[r²SCAN+rVV10] tetragonal ordered Mg0.2Zn0.8S [#82]: density = 3.71 g/cm³, energy above competing phases = 20 meV/atom, cohesive energy = 3.49 eV/atom
[r²SCAN] V6NiZn [Pm-3]: formation energy = -0.08 eV/atom
[r²SCAN] GaRhF6 [R-3]: highest polar longitudinal frequency = 650 cm-1
[HSE] 4H-Ag [#194], substitutional hafnium dopant (site 1 of 2), site fraction 1/36: density of states within about 0.4 eV of the Fermi level = 0.263 states/eV per atom